Calculated properties

Formula  Symmetry  System  Theory  Remark  Result
barium lanthanum antimonide (BaLa4Sb5)  Immm, orthorhombic  -  r2SCAN+rVV10  -  cell volume per atom 36.3 Å³ per atom
type-I clathrate Ba4Cu3Ge20 (100)  -  terminated by 2 Ge, with 6 Ge beneath  r2SCAN meta-GGA  -  WF 4.66 eV
nickel copper silicide (Ni12Cu2Si7)  P-6, hexagonal  -  r2SCAN meta-GGA  -  lightness (L*) 77; CIELAB red-green coordinate a* 0.00; b* (CIELAB color) 7; CIELAB chroma 7
intermetallic HfMoAl6  P4/mmm, tetragonal  -  r2SCAN meta-GGA  -  formation energy per atom -0.38 eV per atom
calcium tantalum oxide (Ca5Ta4O15)  P-3c1, trigonal  -  r2SCAN meta-GGA  -  formation energy per atom -3.33 eV per atom
intermetallic ZrCoPdIn  F-43m, cubic  -  r2SCAN meta-GGA  -  bare Drude plasma energy 3.42 eV; energy of the lowest-lying plasmon 13.67 eV; αs (opaque sample) 50 %; luminous transmittance T_lum for a 10 nm thin film 27 %; mean ε2 over 800–2500 nm (interband only, no Drude term) 25
KAu4Sn2  I-4c2  -  r2SCAN meta-GGA  -  formation energy per atom -0.23 eV per atom
SrRu4Sn6  I-42m  -  r2SCAN meta-GGA  -  lightness (L*) 73; CIELAB red-green coordinate a* -1; b* (CIELAB color) -5; CIELAB chroma 5
intermetallic MnCoAl  P4/nmm, tetragonal  -  DFT-LDA  -  formation energy per atom -0.31 eV per atom
MgSeO3  Pnma, orthorhombic  Cl_O center, 8d site (0.18, 0.08, 0.36)  r2SCAN with HSE06 band edges  -  ZPL (h⁺ capture at q = 0) 2.92 eV; lattice reorganization energy λ (h⁺ capture, initial q = 0) 1.12 eV; average phonon energy for hole capture in charge state 0 53 meV; lower bound on the electron–phonon coupling strength (Huang–Rhys S) for hole capture at defect charge 0 21.1; ΔEb (classical, nonradiative hole capture, q = 0) 0.72 eV; peak emission energy Eem for hole capture at charge 0 (if radiative) 1.80 eV
barium neodymium niobium oxide (Ba2NdNbO6)  Fm-3m, cubic  -  HSE06 hybrid DFT  4f levels left out  theoretical lowest direct bandgap 4.45 eV
Sr6N2BiAs  Fm-3m, cubic  -  HSE06 hybrid DFT  -  theoretical VBM–CBM gap 1.09 eV